DFT results

| compound | symmetry | method | remark | magnetic moment per formula unit [μB] |
|---|---|---|---|---|
| NbPO5 | P1 | r²SCAN | - | 0.00 |
| A15 GaV3 | - | PBE0 | in its own antiferromagnetic order | 0.00 |
| CaBaTl8Te6 | I4/m | r2SCAN+rVV10 | - | 0.00 |
| MnTe | Fm-3m | HSE06 | other calculations of this phase find no net moment | 4.96 |
| ZrNiRhPt | Pmmm | r²SCAN | - | 0.61 |
| 1T-NbTe2 | - | r2SCAN+rVV10 | the magnetic order is undecided | 0.00 |
| V2CeO5 | Cmcm | r²SCAN | - | 0.00 |
| GaInPd2 | P6_3/mmc | PBEsol | - | 0.00 |
| Cu2LiSi | Fm-3m | r²SCAN | - | 0.00 |
| ULi3O4 | Pmmm | HSE06 | another spin order may be lower | 1.00 |
| VPt3S8 | P2/m | PBE | another spin order may be lower | 1.19 |
| PtTi3O | Cmcm | r²SCAN | - | 0.00 |
| RuMn2Cr | Fm-3m | OFR2 | doubtful | 4.08 |
| Ni2SeS | Pmma | r2SCAN+rVV10 | - | 0.00 |
| TaNaO2 | R3m | r²SCAN | - | 0.00 |
| CrCdInF6 | P312 | LAK | another spin order may be lower | 2.99 |
| XA-type CoFe2Si | - | r²SCAN | - | 5.23 |
| GaTi2C MAX phase | - | r²SCAN | - | 0.00 |
| MnCo2Pb3 | Cmmm | LDA | another spin order may be lower | 3.98 |
| Co3HfB2 | P6/mmm | r²SCAN | - | 0.00 |
| W2Ag3Rb7O8 | Cm | r2SCAN+rVV10 | - | 0.00 |
| LaTiO3 | P3m1 | LDA | another spin order may be lower | 0.83 |
| Rh4Mn3Hf | R-3m | r²SCAN | - | 13.51 |
| CdAg2BaSb2 | P2_1/m | r2SCAN+rVV10 | - | 0.00 |